DFT results

DFT (r2SCAN) gives ScCoGa2 (Cmcm) a CIELAB lightness L* of 76, an a* (CIELAB colour) of 1, a CIELAB b* of 1 and a CIE 1976 a,b chroma of 1.
r²SCAN+U predicts that triclinic Rb2Cu3PuF12 (P-1) has a formation energy per atom of -2.7 eV/atom.
DFT (r2SCAN) predicts that tetragonal Gd2MoO6 (I41/acd) (at T = 600 K) has an a-axis lattice thermal conductivity of a single 100 nm grain of 2.1 W/(m·K), a single-grain lattice thermal conductivity κl (b axis, 100 nm grain) of 2.1 W/(m·K) and a lattice thermal conductivity along the c axis within a single 100 nm grain of 1.1 W/(m·K).
DFT (PBEsol) gives monoclinic ordered Cu3Si0.5Ge0.5 (P21/m) (superlattice, 2/2 stacking) a formation energy per atom of -0.1 eV/atom.
DFT (r2SCAN) gives orthorhombic Pd2Al (Pnma) an average Pd Bader charge of -0.95 e and an average Al Bader charge of 1.91 e.
r²SCAN with HSE06 band edges predicts that interstitial F in BaHfF6 (Cmme) has an emission bandwidth at 300 K for electron capture by a center of charge 0 of 0.99 eV.
DFT (PBEsol) gives tetragonal CsCoO2 (P4/nmm) (remark: not the ground state; doubtful: it relaxed to a cell whose proportions differ from the given one's by over 8%) a G_Hill of 16.11 GPa, a Hill-averaged Young's modulus of 42.39 GPa, an elastic modulus C11 of 79.93 GPa, an elastic modulus C12 of 70.65 GPa, an elastic modulus C13 of 24.69 GPa and an elastic modulus C33 of 29.56 GPa.
r²SCAN+rVV10 with HSE06 band edges predicts that a Rb2CaH4(001)/Cu2O(111) stack, lattice match 2 has a valence band discontinuity ΔEv (positive if higher in Rb2CaH4) of -2.60 eV and a conduction band discontinuity ΔEc (positive if higher in Rb2CaH4) of -0.126 eV.
r²SCAN+rVV10 predicts that the (01-12) surface plane of rhombohedral Ba7Bi2O12 (R32) has a specific surface energy of 0.9 J/m2.
HSE06 with spin–orbit coupling gives electrons in CaC4O4 (I41/amd) a Seebeck coefficient at 600 K and a carrier concentration of 1e+18 cm⁻³ of -751 uV/K, a Seebeck coefficient at 600 K and a carrier concentration of 1e+19 cm⁻³ of -552 uV/K, a Seebeck coefficient at 600 K and a carrier concentration of 1e+20 cm⁻³ of -355 uV/K and a Seebeck coefficient at 600 K and a carrier concentration of 1e+21 cm⁻³ of -168 uV/K.
r²SCAN+rVV10 gives Rh3Au2Bi8 (Cmmm) an electronic density of states N(EF) with SO coupling of 0.54 per eV per atom.
hybrid DFT (HSE06) predicts that a carbon dopant on a nitrogen site in tetragonal ordered In0.5Al0.5N (I-42d) (remark: further charges may be stable) has a transition level ε(+3/0) measured from the VBM of 0.55 eV, a transition level ε(+3/0) measured down from the CBM of 1.98 eV, a transition level ε(0/−1) measured from the VBM of 1.32 eV and a transition level ε(0/−1) measured down from the CBM of 1.22 eV.